Task: estimate the r2SCAN meta-GGA result for Co12Rh3Pt (R3m).
Answer: total magnetic moment 26.32 μB/formula unit

Task: estimate the r2SCAN meta-GGA result for tetragonal CsTa8Si2Te8 (P4/m, tetragonal).
Answer: total spin moment 0.00 μB/formula unit

Q: What does r2SCAN meta-GGA give for orthorhombic LaCe2H6 (Immm, orthorhombic)?
A: The magnetic moment is 0.00 μB per formula unit.

Q: What does AM05 give for monoclinic cupric fluoride (remark: in its own antiferromagnetic order)?
A: The magnetic moment is 0.00 μB/formula unit.

Q: What does r2SCAN+U give for monoclinic Fe2O2(TeO3) (P2_1/c, monoclinic)?
A: The magnetic moment per formula unit is 0.00 μB.

Q: What does GGA-PBEsol give for tetragonal CrFe2Pd2 (I4/mmm, tetragonal) (remark: doubtful; another spin order may be lower)?
A: The net magnetic moment is 3.40 μB per formula unit.

Q: What does r2SCAN+U give for triclinic Ba4Mn4MoO3(PO4)(P2O7)3 (P1, triclinic) (remark: the magnetic order is undecided)?
A: The magnetic moment is 1.00 μB per formula unit.

Q: What does HSE06 hybrid DFT give for CsMnBr3 (Pm-3m)?
A: The magnetic moment is 0.00 μB/formula unit.

Task: estimate the r2SCANh result for SrInP (Pnma).
Answer: magnetic moment per formula unit 0.00 μB

Task: estimate the DFT-LDA result for trigonal MoReS3Se (P3m1, trigonal).
Answer: net magnetic moment 0.36 μB/formula unit

Q: What does r2SCAN meta-GGA give for tetragonal Li2Mg (I4/mmm, tetragonal)?
A: The magnetic moment per formula unit is 0.00 μB.

Q: What does r2SCAN+rVV10 give for orthorhombic HgCdPCl (Pmma, orthorhombic)?
A: The magnetic moment is 0.00 μB per formula unit.

Task: estimate the HSE06+D3 result for orthorhombic Bi2O2(TeO3) (Aem2, orthorhombic).
Answer: net magnetic moment 0.00 μB per formula unit

Task: estimate the WC result for PdPtNi2 (R-3m) (remark: another spin order may be lower).
Answer: net moment per formula unit 2.01 μB

Task: estimate the r2SCAN meta-GGA result for orthorhombic Fe5NiB2 (Amm2, orthorhombic).
Answer: total spin moment 13.62 μB per formula unit

Q: What does r2SCAN meta-GGA give for monoclinic Li4CuSbO5 (C2/m, monoclinic)?
A: The total magnetic moment is 0.00 μB per formula unit.